Calculated properties

Mg3ZnO4 in I4/mmm, +1.2% biaxial strain in the (001) plane
functional: DFT-PBEsol
polycrystalline transverse sound velocity: 4.876 km/s
Debye temperature from elastic wave velocities: 756.5 K

Mg3Lu2Sc in P-3m1
functional: PET-OMAD-S (machine-learned potential)
polycrystalline transverse sound velocity: 2.071 km/s
Debye temperature from elastic wave velocities: 238.3 K